compound	symmetry	case	method	lowest Γ-point phonon frequency excluding acoustic modes (imaginary reported as negative) [cm⁻¹]
NiGe	P6₃/mmc, no. 194	using the NiSn cell parameters	DFT-r2SCAN	78.57
gamma''-NbNi3	I4/mmm	-	HISS	190.1